Computed values

Fe₂Al₃(001) surface in I4/mmm, #139, film thickness 7.1 Å | DFT-PBEsol | density of states within about 0.2 eV of the Fermi level 0.798 states/eV per atom | largest spin moment on one atom 0.000 μB
Cd₃Ga₃Sb₃Se₂S in Cm, #8 | DFT (r2SCAN) | volume 28.3 Å³ per atom
La₃InGe in Fmmm, #69 | DFT (r2SCAN) | density 6.64 g/cm³
La₂Ag₂O₂SeS in P4mm, #99 | DFT (r2SCAN) | elastic constant (C11) 152 GPa | elastic constant (C12) 53.7 GPa | elastic constant (C13) 52.2 GPa | elastic constant (C33) 92.0 GPa | elastic constant (C44) 32.0 GPa | elastic constant (C66) 47.7 GPa
BaZnGa₆ in P4/mmm, #123 | DFT (r2SCAN) | shear modulus 33.0 GPa | Young's modulus 83.2 GPa | Poisson ratio 0.26 | density 6.26 g/cm³ | hydrostatic bulk modulus 57.7 GPa | universal anisotropy index 0.33
Sr₂CaAgN in P4/mmm, #123 | r2SCAN+rVV10 | field gradient Vzz (Sr) -19.7 ×10²¹ V/m² | field gradient's asymmetry (Sr) 0.09 | quadrupole coupling size (Sr) 145 MHz | highest NQR line (Sr) 24.2 MHz | field gradient Vzz (Ca) -11.8 ×10²¹ V/m² | field gradient's asymmetry (Ca) 0.00
Cu₅GaO₃S in I4/mmm, #139 | r2SCAN+rVV10 | volume 12.7 Å³ per atom
Ag₃Cu(100) surface in P4/nmm, #129, film thickness 8.5 Å | hybrid DFT (HSE06) (remark: doubtful: it includes the strain energy of another functional's geometry) | surface energy 0.99 J/m²
GeCl₄ in C2/c, #15, P = 3 GPa | PET-MAD-S 1.6+D3(BJ) (machine-learned potential) (remark: without LO-TO splitting) | highest zone-center phonon 457 cm⁻¹
YPt₂B₂ in C2/c, #15 | DFT (r2SCAN) | field gradient Vzz (Y) 7.33 ×10²¹ V/m² | field gradient's asymmetry (Y) 0.30 | field gradient Vzz (B) 0.99 ×10²¹ V/m² | field gradient's asymmetry (B) 0.50 | quadrupole coupling size (B) 0.971 MHz | highest NQR line (B) 0.505 MHz
Mg2MoO4 in Pbca | r2SCAN+U | mean linear thermal expansion at 300 K in the full quasi-harmonic approximation by r2SCAN+U 5.6 10⁻⁶/K | share of the positive part of the expansion at 300 K that modes with a negative Grüneisen parameter cancel, by r2SCAN+U 4 %
Ag₂SnCl₆ in R3̄, #148 | evGW@r2SCAN | theoretical band gap 4.76 eV
β-Ga₂O₃ in C2/m, #12, (Be_Ga + V_Ga) complex | hybrid DFT (HSE06) (remark: Be_Ga–v_Ga can rearrange into a lower defect) | transition level above valence band (-2/-3) 2.43 eV | transition level below conduction band (-2/-3) 1.76 eV
BaZn in R3̄m, #166 | r2SCAN+rVV10 | field gradient Vzz (Zn) 6.83 ×10²¹ V/m² | field gradient's asymmetry (Zn) 0.00 | quadrupole coupling size (Zn) 20.2 MHz | highest NQR line (Zn) 6.05 MHz
Bi2Ti2O7 in C2/m, Al on Ti's site | r2SCAN with HSE06 band edges (remark: further charges may be stable) | transition level above valence band (+1/-1) 0.64 eV | transition level below conduction band (+1/-1) 3.21 eV
ScZr₁₁ in P6/mmm, #191 | DFT (r2SCAN) | states at the Fermi level 0.87 per eV per atom
TiHg2Cd in P4/mmm, neutral Cd vacancy, 32-atom cell | DFT (r2SCAN) | mean outward shift of the defect site's first shell of neighbours -0.077 Å | largest shift of a host atom 0.161 Å
Ca₃In₂Si₃O₁₂ in Ia3̄d, #230, Mg_In defect | r2SCAN with HSE06 band edges (remark: further charges may be stable) | transition level above valence band (0/-1) 1.52 eV | transition level below conduction band (0/-1) 4.14 eV
beta-LiAsSe₂, V_Li defect, defect formation energy minimized over growth conditions | r2SCAN with HSE06 band edges (remark: further charges may be stable) | formation energy with Fermi level in mid gap 0.68 eV
Ag₂CdGeTe₄ in P4̄2m, #111 | r2SCAN+rVV10 | shear modulus 12 GPa | Young's modulus 33 GPa
K3Y2PuS6 in C2/m | r2SCAN+rVV10 | formation energy -2.13 eV per atom
YScCSe in P6₃mc, #186 | DFT (r2SCAN) | bulk over shear modulus 1.49 | longitudinal sound speed 6.46 km/s | transverse sound speed 3.85 km/s | mean sound speed 4.26 km/s | Debye temperature 481 K | minimum lattice thermal conductivity 1.1 W/(m K)
Mo2N in P42/mnm | DFT (r2SCAN) | formation energy -0.24 eV per atom; vs experiment: Mo2N (phase not stated): formation enthalpy -19.5 kcal/mol (298.15 K, combustion calorimetry)
Fr₂KYBr₆(110) surface in Fm3̄m, #225, film thickness 16.5 Å | DFT-PBEsol | theoretical band gap 3.99 eV